r²SCAN+rVV10 run on MgCdSn2As4 in I-4, at 600 K finished: median phonon MFP for thermal transport = 93 nm, median group velocity of heat-carrying phonons = 2.1 km s⁻¹, median lifetime of heat-carrying phonons = 40 ps
r2SCAN meta-GGA run on O₂₆Si₄Sr₃Ta₆ in P6̄2m, at 300 kelvin finished: median phonon MFP for thermal transport = 1.7 nm, median group velocity of heat-carrying phonons = 2.2 km s⁻¹, median lifetime of heat-carrying phonons = 0.76 ps
r2SCAN meta-GGA run on YAgOTe in P4/nmm, at 300 K finished: median phonon MFP for thermal transport = 2.6 nm, median group velocity of heat-carrying phonons = 2.2 km s⁻¹, median lifetime of heat-carrying phonons = 1.1 ps
r2SCAN meta-GGA run on CaIn₂Mg in Fm3̄m, at 300 kelvin finished: median phonon MFP for thermal transport = 7.4 nm, median group velocity of heat-carrying phonons = 1.6 km s⁻¹, median lifetime of heat-carrying phonons = 4.5 ps
r2SCAN meta-GGA run on F₂O₂Sr₂ in C2/m, at 300 kelvin finished: median phonon MFP for thermal transport = 19 nm, median group velocity of heat-carrying phonons = 2.7 km s⁻¹, median lifetime of heat-carrying phonons = 6.3 ps
r2SCAN meta-GGA run on calcium metagermanate in C2/c, at 300 kelvin finished: median phonon MFP for thermal transport = 19 nm, median group velocity of heat-carrying phonons = 3.0 km s⁻¹, median lifetime of heat-carrying phonons = 6.3 ps
r²SCAN+U run on Li3Fe2(PO4)3 in R-3, at 600 K finished: median phonon MFP for thermal transport = 13 nm, median group velocity of heat-carrying phonons = 3.7 km s⁻¹, median lifetime of heat-carrying phonons = 2.5 ps
r2SCAN meta-GGA run on brannerite-type magnesium metavanadate, at 300 kelvin finished: median phonon MFP for thermal transport = 6.3 nm, median group velocity of heat-carrying phonons = 3.4 km s⁻¹, median lifetime of heat-carrying phonons = 2.1 ps